- monoclinic Ga₂TeSe₄ [C2/m, monoclinic]: PET-OMAD-S+D3(BJ) (machine-learned potential) unit cell volume (Z = 2) 330.1 Å³
- hexagonal Mg₅Cu [P-62m, hexagonal]: LDA unit cell volume (Z = 1) 112.8 Å³
- BaCaTi2O6 [Amm2]: SevenNet-l3i5 (machine-learned potential) unit cell volume 253.9 Å³, number of atoms in the cell 20
- Ba3TiS5 [P63/mcm]: r2SCAN+rVV10 unit cell volume (Z = 2) 440.5 Å³